DFT results

When a-B<sub>22</sub>Co<sub>66</sub>Ta<sub>12</sub> is calculated with r2SCAN meta-GGA (remark: a learned potential made the glass), the vibrational entropy S<sub>vib</sub> at room temperature is 3.12 k_B per atom and the energy of zero-point motion is 48.8 meV atom⁻¹.
When non-crystalline Ti<sub>0.58</sub>Ta<sub>0.42</sub>O<sub>2.21</sub> is calculated with r2SCAN+rVV10 (remark: a learned potential made the glass), the vibrational entropy S<sub>vib</sub> at room temperature is 2.21 k_B per atom and the energy of zero-point motion is 73.8 meV atom⁻¹.
When amorphous Al59Hf41 oxide is calculated with r2SCAN+rVV10 (remark: a learned potential made the glass), the vibrational entropy S<sub>vib</sub> at room temperature is 1.94 k_B per atom and the energy of zero-point motion is 80.6 meV atom⁻¹.
We ran r2SCAN+rVV10 on amorphous Zr83Ba17 oxide (remark: a learned potential made the glass) and found that its vibrational entropy S<sub>vib</sub> at room temperature is 2.53 k_B per atom and its energy of zero-point motion is 63.9 meV atom⁻¹.
When a-Cu<sub>58.6</sub>Zr<sub>41.4</sub> is calculated with r2SCAN meta-GGA (remark: a learned potential made the glass), the vibrational entropy S<sub>vib</sub> at room temperature is 4.37 k_B per atom and the energy of zero-point motion is 27.6 meV atom⁻¹.
We ran r2SCAN+rVV10 on non-crystalline Zn<sub>0.4</sub>In<sub>0.34</sub>Sn<sub>0.26</sub>O<sub>1.43</sub> (remark: a learned potential made the glass) and found that its vibrational entropy S<sub>vib</sub> at room temperature is 2.65 k_B per atom and its energy of zero-point motion is 61.5 meV atom⁻¹.
We ran r2SCAN meta-GGA on non-crystalline N<sub>33</sub>Ta<sub>67</sub> (remark: a learned potential made the glass; some cells are partly ordered) and found that its vibrational entropy S<sub>vib</sub> at room temperature is 3.40 k_B per atom and its energy of zero-point motion is 49.3 meV atom⁻¹.
We ran r2SCAN meta-GGA on amorphous Fe62B19Co19 (remark: a learned potential made the glass) and found that its vibrational entropy S<sub>vib</sub> at room temperature is 3.04 k_B per atom and its energy of zero-point motion is 48.2 meV atom⁻¹.
We ran r2SCAN+rVV10 on non-crystalline SiAlYO<sub>x</sub>N<sub>y</sub> (Si:Al:Y = 52:35:13, O:N = 85:15) (remark: a learned potential made the glass) and found that its vibrational entropy S<sub>vib</sub> at room temperature is 1.70 k_B per atom and its energy of zero-point motion is 95.7 meV atom⁻¹.
When non-crystalline Si-N (10 at.% N, balance Si, 2.528 g/cm3) is calculated with r2SCAN+rVV10 (remark: a learned potential made the glass), the vibrational entropy S<sub>vib</sub> at room temperature is 2.30 k_B per atom and the energy of zero-point motion is 67.0 meV atom⁻¹.
When non-crystalline SiAlO<sub>x</sub>N<sub>y</sub> (Si:Al = 75:25, O:N = 53:47) is calculated with r2SCAN+rVV10 (remark: a learned potential made the glass), the vibrational entropy S<sub>vib</sub> at room temperature is 1.42 k_B per atom and the energy of zero-point motion is 105 meV atom⁻¹.
We ran r2SCAN+rVV10 on non-crystalline Ge<sub>26</sub>S<sub>17</sub>Se<sub>57</sub> (remark: a learned potential made the glass) and found that its vibrational entropy S<sub>vib</sub> at room temperature is 4.58 k_B per atom and its energy of zero-point motion is 31.6 meV atom⁻¹.
When non-crystalline Ge<sub>5</sub>Sb<sub>27</sub>Se<sub>68</sub> is calculated with r2SCAN+rVV10 (remark: a learned potential made the glass), the vibrational entropy S<sub>vib</sub> at room temperature is 5.30 k_B per atom and the energy of zero-point motion is 23.1 meV atom⁻¹.
We ran r2SCAN+rVV10 on amorphous B47N41H12 at 2.816 g/cm³ (remark: a learned potential made the glass; the glass is under strong stress) and found that its vibrational entropy S<sub>vib</sub> at room temperature is 0.619 k_B per atom and its energy of zero-point motion is 167 meV atom⁻¹.
We ran r2SCAN+rVV10 on non-crystalline Zr<sub>0.31</sub>Ti<sub>0.28</sub>Al<sub>0.26</sub>Hf<sub>0.15</sub>O<sub>1.87</sub> (remark: a learned potential made the glass) and found that its vibrational entropy S<sub>vib</sub> at room temperature is 2.06 k_B per atom and its energy of zero-point motion is 75.3 meV atom⁻¹.
We ran r2SCAN+rVV10 on non-crystalline Ge<sub>28</sub>Sb<sub>14</sub>Se<sub>24</sub>Te<sub>34</sub> (remark: a learned potential made the glass) and found that its vibrational entropy S<sub>vib</sub> at room temperature is 5.45 k_B per atom and its energy of zero-point motion is 21.7 meV atom⁻¹.
We ran r2SCAN+rVV10 on non-crystalline HfAlO<sub>x</sub>N<sub>y</sub> (Hf:Al = 80:20, O:N = 50:50) (remark: a learned potential made the glass) and found that its vibrational entropy S<sub>vib</sub> at room temperature is 2.35 k_B per atom and its energy of zero-point motion is 71.8 meV atom⁻¹.
When a-Ni<sub>35</sub>Zr<sub>65</sub> is calculated with r2SCAN meta-GGA (remark: a learned potential made the glass), the vibrational entropy S<sub>vib</sub> at room temperature is 4.52 k_B per atom and the energy of zero-point motion is 26.2 meV atom⁻¹.
When a-B<sub>20</sub>Co<sub>10</sub>Fe<sub>57</sub>W<sub>13</sub> is calculated with r2SCAN meta-GGA (remark: a learned potential made the glass), the vibrational entropy S<sub>vib</sub> at room temperature is 3.14 k_B per atom and the energy of zero-point motion is 47.3 meV atom⁻¹.
We ran r2SCAN+rVV10 on non-crystalline Al<sub>0.55</sub>Hf<sub>0.45</sub>O<sub>1.725</sub> (remark: a learned potential made the glass) and found that its vibrational entropy S<sub>vib</sub> at room temperature is 2.00 k_B per atom and its energy of zero-point motion is 79.4 meV atom⁻¹.
When non-crystalline Ta<sub>0.87</sub>Te<sub>0.13</sub>O<sub>2.435</sub> is calculated with r2SCAN+rVV10 (remark: a learned potential made the glass), the vibrational entropy S<sub>vib</sub> at room temperature is 2.51 k_B per atom and the energy of zero-point motion is 70.5 meV atom⁻¹.
We ran r2SCAN+rVV10 on non-crystalline Sb<sub>0.4</sub>Te<sub>0.4</sub>As<sub>0.2</sub> (remark: a learned potential made the glass) and found that its vibrational entropy S<sub>vib</sub> at room temperature is 5.77 k_B per atom and its energy of zero-point motion is 19.0 meV atom⁻¹.
We ran r2SCAN+rVV10 on amorphous Ge23Sb23Se29Te25 (remark: a learned potential made the glass) and found that its vibrational entropy S<sub>vib</sub> at room temperature is 5.42 k_B per atom and its energy of zero-point motion is 21.9 meV atom⁻¹.
When amorphous As32Ge18S50 is calculated with r2SCAN+rVV10 (remark: a learned potential made the glass), the vibrational entropy S<sub>vib</sub> at room temperature is 3.96 k_B per atom and the energy of zero-point motion is 38.2 meV atom⁻¹.
We ran r2SCAN+rVV10 on non-crystalline Ge<sub>42</sub>Se<sub>17</sub>Si<sub>14</sub>Te<sub>27</sub> (remark: a learned potential made the glass) and found that its vibrational entropy S<sub>vib</sub> at room temperature is 4.65 k_B per atom and its energy of zero-point motion is 30.0 meV atom⁻¹.
We ran r2SCAN+rVV10 on amorphous Hf73Al27 oxynitride with 40% N (remark: a learned potential made the glass) and found that its vibrational entropy S<sub>vib</sub> at room temperature is 2.29 k_B per atom and its energy of zero-point motion is 73.3 meV atom⁻¹.
We ran r2SCAN meta-GGA on a-B<sub>13</sub>Fe<sub>82</sub>Nb<sub>5</sub> (remark: a learned potential made the glass; some cells are partly ordered) and found that its vibrational entropy S<sub>vib</sub> at room temperature is 3.25 k_B per atom and its energy of zero-point motion is 43.8 meV atom⁻¹.
We ran r2SCAN+rVV10 on non-crystalline Hf<sub>0.59</sub>Ti<sub>0.29</sub>Y<sub>0.12</sub>O<sub>1.94</sub> (remark: a learned potential made the glass) and found that its vibrational entropy S<sub>vib</sub> at room temperature is 2.32 k_B per atom and its energy of zero-point motion is 69.4 meV atom⁻¹.
We ran r2SCAN+rVV10 on non-crystalline Ta<sub>0.4</sub>Zr<sub>0.4</sub>Ge<sub>0.2</sub>O<sub>2.2</sub> (remark: a learned potential made the glass) and found that its vibrational entropy S<sub>vib</sub> at room temperature is 2.33 k_B per atom and its energy of zero-point motion is 72.1 meV atom⁻¹.
When non-crystalline carbon-hydrogen (80 at.% C and 20 at.% H, 2.340 g/cm3) is calculated with r2SCAN+rVV10 (remark: a learned potential made the glass), the vibrational entropy S<sub>vib</sub> at room temperature is 0.568 k_B per atom and the energy of zero-point motion is 196 meV atom⁻¹.
We ran r2SCAN+rVV10 on non-crystalline Zn<sub>0.4</sub>Ga<sub>0.24</sub>Si<sub>0.21</sub>Sn<sub>0.15</sub>O<sub>1.48</sub> (remark: a learned potential made the glass) and found that its vibrational entropy S<sub>vib</sub> at room temperature is 2.37 k_B per atom and its energy of zero-point motion is 74.4 meV atom⁻¹.
When amorphous Si63N27C10 at 2.537 g/cm³ is calculated with r2SCAN+rVV10 (remark: a learned potential made the glass), the vibrational entropy S<sub>vib</sub> at room temperature is 1.71 k_B per atom and the energy of zero-point motion is 88.2 meV atom⁻¹.